{"compound": "Ca2CuZn2As3", "space_group": "P63/mmc, #194", "method": "HSE", "unit cell volume (Z = 2) [Å³]": 332.0}
{"compound": "La2Ni2Ag", "space_group": "P4/mbm, #127", "method": "r²SCAN", "unit cell volume (Z = 2) [Å³]": 217.0, "volume per atom [Å³]": 21.70}
{"compound": "Ba3WO6", "space_group": "C2/m, #12", "method": "GGA-PBEsol", "cell volume (Z = 2) [Å³]": 331.2}
{"compound": "nickeline (NiAs)", "space_group": "P63/mmc", "method": "GGA-PBE", "cell volume (Z = 2) [Å³]": 58.50, "volume per atom [Å³]": 14.62}
{"compound": "MgV2P2O10", "space_group": "C2/m, #12", "method": "GGA-PBEsol", "cell volume V (30 atoms) [Å³]": 350.5, "volume per atom [Å³]": 11.68}
{"compound": "BaLa2Ir", "space_group": "R3m, #160", "method": "r²SCAN", "volume of the conventional unit cell (hexagonal axes, 12 atoms) [Å³]": 489.6}
{"compound": "NiHfN2", "space_group": "I41/amd, #141", "method": "PET-OMat-S (machine-learned potential)", "remark": "not the ground state", "unit cell volume [Å³]": 168.9, "number of atoms in the cell": 16, "volume per atom [Å³]": 10.56}
{"compound": "Au3As", "space_group": "Pm-3m, #221", "method": "PET-OMAD-S (machine-learned potential)", "cell volume (4 atoms) [Å³]": 69.62}
{"compound": "Na5LiSe6", "space_group": "P-62m, #189", "method": "PET-MAD-S 1.6 (machine-learned potential)", "volume of the conventional unit cell [Å³]": 300.4, "number of atoms in the cell": 12}
{"compound": "Ca3Ag3P2Sb", "space_group": "P-6", "method": "PET-OMat-S (machine-learned potential)", "unit cell volume [Å³]": 197.6, "number of atoms in the cell": 9}
{"compound": "titanite-type CaSi2O5", "space_group": "C2/c", "method": "LAK", "unit cell volume [Å³]": 323.5, "number of atoms in the cell": 32}
{"compound": "Ir2GeSi", "space_group": "Pmc21", "method": "r²SCAN", "volume of the conventional unit cell [Å³]": 119.5, "number of formula units Z": 2}